When Tl2PaTe3 in C2/m is calculated with r²SCAN+rVV10, the magnetic moment is 0.00 μB per atom.